* L12 Ni3Co: DFT (PBEsol) unit cell volume (Z = 1) 41.51 Å³
* AgTaO3 (space group Pm-3m): r2SCAN meta-GGA cell volume 62.25 Å³, number of atoms in the cell 5